When delafossite LaCuO2 (space group No. 166) is calculated with MACE-MPA-0 (machine-learned potential), the volume of the unit cell (hexagonal axes) is 221.1 Å³ and the number of atoms in the cell is 12.

We ran PBE on ZrB12 (space group No. 225) and found that its volume of the unit cell (Z = 4) is 405.1 Å³.

When GaAl2BN4 (space group No. 121) is calculated with PET-MAD-S 1.6 (machine-learned potential), the volume of the unit cell (16 atoms) is 149.3 Å³.

When BaCaSiBi (space group No. 47) is calculated with PET-OMAD-S (machine-learned potential), the volume of the unit cell is 119.0 Å³, the number of formula units Z is 1 and the volume per atom is 29.74 Å³.

When La2CoIr3B4C2 (space group No. 21) is calculated with SevenNet-l3i5 (machine-learned potential), the volume of the unit cell (24 atoms) is 310.1 Å³ and the volume per atom is 12.92 Å³.

We ran HSE06 on CaZr4O9 (space group No. 85) and found that its volume of the unit cell is 337.1 Å³ and its number of formula units Z is 2.

We ran r²SCAN on Ag2PbSiS4 (space group I-42m) and found that its volume of the unit cell is 349.1 Å³, its number of formula units Z is 2 and its volume per atom is 21.82 Å³.

We ran rev-vdW-DF2 on GeSc4Se7 (space group No. 164) and found that its volume of the unit cell is 285.8 Å³ and its number of formula units Z is 1.

We ran r²SCAN on C3Si (space group No. 51) and found that its volume of the unit cell is 64.19 Å³ and its number of atoms in the cell is 8.

When ZrPtPdMg (space group No. 216) is calculated with PBEsol, the volume of the unit cell is 271.0 Å³ and the number of atoms in the cell is 16.

We ran MACE-MPA-0 (machine-learned potential) on KRb2SnPbCl8 (space group No. 2) and found that its volume of the unit cell is 579.7 Å³ and its number of atoms in the cell is 13.

When Zn2InNO2 (space group No. 36) is calculated with PBE0, the volume of the unit cell is 314.4 Å³ and the number of formula units Z is 4.

When Cd3Be5Se4Te4 (space group No. 160) is calculated with r²SCAN, the volume of the unit cell (hexagonal axes, 48 atoms) is 1161 Å³.

We ran PET-OMat-S (machine-learned potential) on BiRuFe2O6 (space group R3) and found that its volume of the unit cell (hexagonal axes) is 359.0 Å³ and its number of atoms in the cell is 30.

When SnCl4 (space group No. 15) is calculated with PBE+D3(BJ) (remark: doubtful), the volume of the unit cell is 550.3 Å³, the number of atoms in the cell is 20 and the volume per atom is 27.52 Å³.

We ran r²SCAN on LiZrRuBi (space group No. 216) and found that its volume of the unit cell (16 atoms) is 279.5 Å³.